Y3Cu2Al in P4/mmm was studied in r²SCAN, where its bulk elastic modulus equals 71 GPa. Within r²SCAN, copper molybdenum oxide (Cu3Mo2O9) in P-1, triclinic (at 300 K) is found to have a cutoff frequency for 90% of the phonon heat transport in 100 nm grains of 292 cm-1. Within r²SCAN, K4Mo5O15(SeO3)2·2H2O in C2, monoclinic is found to have a conduction-band effective mass of 38.00 m₀. Within r²SCAN, the (001) face of molybdenum manganese boride (MoMn2B4) in Immm, orthorhombic (top layer Mn, then B) is found to have a μ_loc (topmost Mn atoms) of 3.20 μB. Within r²SCAN, the Mg-Zr-Zn compound Mg14ZrZn in P-6m2, hexagonal is found to have a NN Mg–Zn separation of 3.03 Å, a shortest Mg–Mg bond length of 3.07 Å and a NN Mg–Zr separation of 3.12 Å. barium yttrium iridium oxide (Ba3YIr2O9) in P-3m1, trigonal was studied in r²SCAN, where its E_form equals -2.35 eV/atom. LaIr3Sn2 in P6/mmm was studied in r²SCAN, where its La 5d orbital occupancy per atom equals 2.0, its mean energy of the filled lanthanum 5d states measured from the Fermi level equals -2.67 eV, its La 4f orbital occupancy per atom equals 0.2, its mean energy of the filled lanthanum 4f states measured from the Fermi level equals -1.78 eV, its Ir 5d orbital occupancy per atom equals 8.1 and its mean energy of the filled iridium 5d states measured from the Fermi level equals -2.59 eV. cubic InAs in F-43m, cubic was studied in r2SCAN+SOC (remark: The undoped crystal's own electrons and holes change the coefficient by 10 μV/K or more up to 10¹⁹ per cm³ at 300 K, up to 10¹⁹ at 600 K and up to 10²⁰ at 900 K, and the second set's often at heavier doping and lower temperature too. Those values, of which some even have their sign reversed, hang on the gap, and on giving electrons and holes the same relaxation time. r2SCAN usually makes a gap too narrow. HSE06 gives these bands a gap of 0.32 eV), where its intrinsic carrier conc. (T = 300 K) equals 1.7e+17 per cm³, its intrinsic carrier conc. (T = 600 K) equals 1e+18 per cm³ and its intrinsic carrier conc. (T = 900 K) equals 3e+18 per cm³. ordered Zr1.5Ti0.5CSn in P3m1, trigonal was studied in PBEsol+DMFT, where its largest paramagnetic-state d-shell local moment at long times equals 0.102 μB, its max. d-shell μ_inst equals 1.560 μB and its ratio of the quasiparticle effective mass to the band mass equals 1.035. iron indium oxide (Fe5In3O12) in P-31m, trigonal was studied in r2SCAN+U, where its largest local moment equals 4.06 μB, its spontaneous magnetization equals 0.08 T and its energy gain of the FM state over the most stable alternative spin configuration equals -194 meV per magnetic atom. manganese fluoride (MnF3) in C2/c, monoclinic was studied in r2SCAN+U and HSE06, where its static dielectric constant κ equals 6.0. CaMn2C2 in Fddd was studied in r²SCAN, where its partial DOS of Ca 3d states at E_F per eV and Ca atom equals 0.17, its partial DOS of Mn 3d states at E_F per eV and Mn atom equals 0.89 and its partial DOS of C 2p states at E_F per eV and C atom equals 0.15. Within r2SCAN+rVV10, potassium nickel telluride (K2NiTe2) in Immm, orthorhombic is found to have an n-type DOS effective mass of 2.6 m₀, a N_c at 300 K of 1e+20 per cm³, an energy separation between the two lowest conduction bands of 2.23 eV, an effective mass (holes) of 2.5 m₀, a valence band DOS mass of 3.4 m₀ and an effective DOS N_v (T = 300 K) of 1.6e+20 per cm³. Within r²SCAN, the Mg-Hf-Co compound Mg3HfCo8 in P3m1, trigonal is found to have a net magnetization of 0.99 μ_B/atom. Within r2SCAN+rVV10, Mg2PN3 in Cmc2_1, orthorhombic is found to have a lowest photon energy hν with α ≥ 10 μm⁻¹ of 5.630 eV, an optical reflectivity at a wavelength of 589 nm of 11.62 %, a refractive index at 589 nm of 2.034, an extinction coefficient at 589 nm of 0.000, a refractive index at 193 nm of 2.697 and an extinction coefficient at 193 nm of 0.527. Within r²SCAN, the Eu-Rh-Ir-Sn compound Eu2RhIrSn4 in Amm2, orthorhombic is found to have a Rh local moment of -0.05 μB and an Ir local moment of -0.07 μB. the Ir-Co compound Ir3Co in P-6m2, hexagonal was studied in optB88-vdW, where its average DOS within approximately ±0.2 eV of the Fermi level equals 1.163 states/eV per atom, its average band velocity magnitude at E_F equals 4.004 10⁵ m/s, its spin polarization near the Fermi level equals 5.04 % and its max. atomic spin moment m_s equals 1.493 μB. Within r2SCAN+U, MnSrO2Br in Cmcm, orthorhombic is found to have a NN Mn–O separation of 1.89 Å, a NN Sr–O separation of 2.53 Å and a NN Mn–Br separation of 3.12 Å. Within r2SCAN+rVV10 with HSE06 band edges, I-42d CuPN2(110) on Fm-3m Ar(111) is found to have a valence band offset of the film with respect to the substrate of 4.90 eV and a conduction band offset of the film with respect to the substrate of -2.23 eV. Within r²SCAN, the (20-25) surface of ilmenite-type CuVO3 in R-3 (ending in 2 O over Cu) is found to have a shift of the outer O atoms toward the vacuum, relative to the slab midplane of -0.05 Å. LiVPtZn in F-43m was studied in PBEsol, where its lowest Γ-point phonon frequency excluding acoustic modes (imaginary reported as negative) equals 192.9 cm-1. Within PET-OMAD-S (machine-learned potential), HfSeH2 in R3m, rhombohedral (remark: without LO-TO splitting) is found to have a top zone-centre optical mode of 1394 cm-1. Within r2SCAN+U+rVV10, lithium manganese indium bromide (LiMnIn2Br5) in Cmc2_1, orthorhombic is found to have a ΔE_hull of 30 meV per atom and a crystal density of 4.45 g/cc. In the lab, BaZrO3 (Pm-3m) shows an electronic permittivity of 4. barium zirconium oxide (BaZrO3) in I4/mcm, tetragonal was studied in HSE06, where its high-frequency dielectric constant equals 4.24, its optical refractive index equals 2.06, its linear birefringence equals 0.001, its electronic zero-frequency reflectivity R(0) equals 0.120 and its electronic polarizability α_e equals 9.22 Å³ per formula unit. Within r²SCAN, magnesium zirconium carbide (MgZr2C) in R-3m, rhombohedral is found to have a Fermi-level density of states of 0.36 per eV per atom. Within r2SCANh, indium gallium nitride (InGa2N3) in Cc, monoclinic is found to have a theoretical min. direct gap of 2.04 eV, a theoretical band gap with SOC of 2.04 eV and an energy above the lowest-energy combination of other phases of 30 meV per atom. The XPS Ta 4f7/2 signal of tantalum vanadium oxide (TaV2O6) in Amm2, orthorhombic was studied in HSE06, where its BE relative to the VBM equals 24.47 eV. Within r²SCAN, UK2B2O7 in C2/c, monoclinic is found to have a principal component of the electric field gradient at the potassium site of 1.44 ×10²¹ V/m², a potassium electric field gradient (EFG) asymmetry parameter of 0.51, a K quadrupolar coupling constant C_Q (absolute value) of 2.11 MHz, a max. NQR freq. (K) of 1.10 MHz, a principal component of the electric field gradient at the uranium site of 82.4 ×10²¹ V/m² and a uranium electric field gradient (EFG) asymmetry parameter of 0.15. Within HSE06+D3, BiInO4 in P21/c is found to have a mean atomic volume of 13.0 Å³/atom. TaAu3 in P4/mmm was studied in r²SCAN, where its product of resistivity and electron mean free path in the ab plane equals 7.729 10⁻¹⁶ Ω m² and its bulk resistivity × MFP, c direction equals 13.74 10⁻¹⁶ Ω m². Within r²SCAN, Y4GePSe2 in P2/m, monoclinic is found to have a bulk elastic modulus of 79 GPa. Mg2Ru2Ge in P4/mbm was studied in r²SCAN, where its bulk elastic modulus equals 124 GPa.